Sm2MgGe2 (space group P4/mbm, #127)
functional: r²SCAN
5d-projected local density of states at the Fermi level per eV per samarium atom: 0.51
4s-projected local density of states at the Fermi level per eV per germanium atom: 0.002
4p-projected local density of states at the Fermi level per eV per germanium atom: 0.14

Y2IrPtIn4 (space group Amm2, #38)
functional: r²SCAN
4d-projected local density of states at the Fermi level per eV per yttrium atom: 0.74
5d-projected local density of states at the Fermi level per eV per iridium atom: 0.39
5d-projected local density of states at the Fermi level per eV per platinum atom: 0.18
5s-projected local density of states at the Fermi level per eV per indium atom: 0.039
5p-projected local density of states at the Fermi level per eV per indium atom: 0.38

Y2Co2Cu (space group Immm, #71)
functional: r²SCAN
4d-projected local density of states at the Fermi level per eV per yttrium atom: 0.55
3d-projected local density of states at the Fermi level per eV per cobalt atom: 0.42
3d-projected local density of states at the Fermi level per eV per copper atom: 0.074

hexagonal VB2
functional: r²SCAN
3d-projected local density of states at the Fermi level per eV per vanadium atom: 1.05
2p-projected local density of states at the Fermi level per eV per boron atom: 0.057

HfAuAl (space group P-62m, #189)
functional: r²SCAN
5d-projected local density of states at the Fermi level per eV per hafnium atom: 0.53
5d-projected local density of states at the Fermi level per eV per gold atom: 0.090
3p-projected local density of states at the Fermi level per eV per aluminum atom: 0.11

RaNp2F11 (space group Ibam)
functional: r2SCAN+U
6d-projected local density of states at the Fermi level per eV per radium atom: 0.021
6d-projected local density of states at the Fermi level per eV per neptunium atom: 0.017
5f-projected local density of states at the Fermi level per eV per neptunium atom: 4.42
2p-projected local density of states at the Fermi level per eV per fluorine atom: 0.13

MgZrAu2 (space group Fm-3m, #225)
functional: r²SCAN
4d-projected local density of states at the Fermi level per eV per zirconium atom: 1.10
5d-projected local density of states at the Fermi level per eV per gold atom: 0.10

Sr2Ir12Si7 (space group P-6, #174)
functional: r²SCAN
4d-projected local density of states at the Fermi level per eV per strontium atom: 0.21
5d-projected local density of states at the Fermi level per eV per iridium atom: 0.45
3p-projected local density of states at the Fermi level per eV per silicon atom: 0.17

Hf3NbFe2 (space group P4/mmm)
functional: r²SCAN
5d-projected local density of states at the Fermi level per eV per hafnium atom: 0.43
4d-projected local density of states at the Fermi level per eV per niobium atom: 0.86
3d-projected local density of states at the Fermi level per eV per iron atom: 0.40

LaMg3Zn2 (space group C2/m, #12)
functional: r²SCAN
5d-projected local density of states at the Fermi level per eV per lanthanum atom: 1.77
4f-projected local density of states at the Fermi level per eV per lanthanum atom: 0.10
3d-projected local density of states at the Fermi level per eV per zinc atom: 0.009

Ca2RuCu3Ge4 (space group P-4m2, #115)
functional: r²SCAN
3d-projected local density of states at the Fermi level per eV per calcium atom: 0.35
4d-projected local density of states at the Fermi level per eV per ruthenium atom: 1.37
3d-projected local density of states at the Fermi level per eV per copper atom: 0.16
4s-projected local density of states at the Fermi level per eV per germanium atom: 0.059
4p-projected local density of states at the Fermi level per eV per germanium atom: 0.42

Ni3Co3S8 (space group R-3m)
functional: r²SCAN
3d-projected local density of states at the Fermi level per eV per nickel atom: 0.66
3d-projected local density of states at the Fermi level per eV per cobalt atom: 0.54
3p-projected local density of states at the Fermi level per eV per sulfur atom: 0.35

MgZn6Ga8 (space group R-3, #148)
functional: r²SCAN
3d-projected local density of states at the Fermi level per eV per zinc atom: 0.012
4s-projected local density of states at the Fermi level per eV per gallium atom: 0.096
4p-projected local density of states at the Fermi level per eV per gallium atom: 0.34

Mg2PdBi (space group P4/mmm)
functional: r²SCAN
4d-projected local density of states at the Fermi level per eV per palladium atom: 0.14
6s-projected local density of states at the Fermi level per eV per bismuth atom: 0.030
6p-projected local density of states at the Fermi level per eV per bismuth atom: 0.38

MnCo (space group Pm-3m, #221)
functional: r²SCAN
3d-projected local density of states at the Fermi level per eV per manganese atom: 0.63
3d-projected local density of states at the Fermi level per eV per cobalt atom: 0.67

Sc3Zr3TiN8 (space group R-3m, #166)
functional: r²SCAN
3d-projected local density of states at the Fermi level per eV per scandium atom: 0.20
4d-projected local density of states at the Fermi level per eV per zirconium atom: 0.25
3d-projected local density of states at the Fermi level per eV per titanium atom: 0.075
2p-projected local density of states at the Fermi level per eV per nitrogen atom: 0.040

Y6Ge2SbSe3 (space group C2/m)
functional: r2SCAN+rVV10
4d-projected local density of states at the Fermi level per eV per yttrium atom: 0.28
4s-projected local density of states at the Fermi level per eV per germanium atom: 0.001
4p-projected local density of states at the Fermi level per eV per germanium atom: 0.080
5s-projected local density of states at the Fermi level per eV per antimony atom: 0.001
5p-projected local density of states at the Fermi level per eV per antimony atom: 0.070
4p-projected local density of states at the Fermi level per eV per selenium atom: 0.038

C16H8Cl3Cu2N4S4Se4 (space group P-1, #2)
functional: r2SCAN+rVV10
3p-projected local density of states at the Fermi level per eV per chlorine atom: 0.23

Y2RhIrGe2 (space group Pmc21)
functional: r²SCAN
4d-projected local density of states at the Fermi level per eV per yttrium atom: 0.37
4d-projected local density of states at the Fermi level per eV per rhodium atom: 0.33
5d-projected local density of states at the Fermi level per eV per iridium atom: 0.32
4s-projected local density of states at the Fermi level per eV per germanium atom: 0.024
4p-projected local density of states at the Fermi level per eV per germanium atom: 0.24

Mg5Rh6P (space group Immm, #71)
functional: r²SCAN
4d-projected local density of states at the Fermi level per eV per rhodium atom: 0.39
3p-projected local density of states at the Fermi level per eV per phosphorus atom: 0.20

CoCrTeO6 (space group P-31c, #163)
functional: r2SCAN+U
3d-projected local density of states at the Fermi level per eV per cobalt atom: 0.45
3d-projected local density of states at the Fermi level per eV per chromium atom: 0.76
5s-projected local density of states at the Fermi level per eV per tellurium atom: 0.011
5p-projected local density of states at the Fermi level per eV per tellurium atom: 0.016
2p-projected local density of states at the Fermi level per eV per oxygen atom: 0.19

Hf3Cu4Zn2 (space group C2/m)
functional: r²SCAN
5d-projected local density of states at the Fermi level per eV per hafnium atom: 1.13
3d-projected local density of states at the Fermi level per eV per copper atom: 0.12
3d-projected local density of states at the Fermi level per eV per zinc atom: 0.016

Zr10MnSb5 (space group I422, #97)
functional: r²SCAN
4d-projected local density of states at the Fermi level per eV per zirconium atom: 0.86
3d-projected local density of states at the Fermi level per eV per manganese atom: 0.72
5s-projected local density of states at the Fermi level per eV per antimony atom: 0.013
5p-projected local density of states at the Fermi level per eV per antimony atom: 0.11

TiVAu (space group P4/nmm, #129)
functional: r²SCAN
3d-projected local density of states at the Fermi level per eV per titanium atom: 1.43
3d-projected local density of states at the Fermi level per eV per vanadium atom: 1.08
5d-projected local density of states at the Fermi level per eV per gold atom: 0.098